Simulation summary

Formula  Space group  Method  Result
BaRe4O12  Im-3m  r2SCAN  unit cell volume (Z = 2) 445.7 Å³
Sn2(CN2)3  R3c  r2SCAN  cell volume (hexagonal axes) 1023 Å³; number of atoms in the cell 66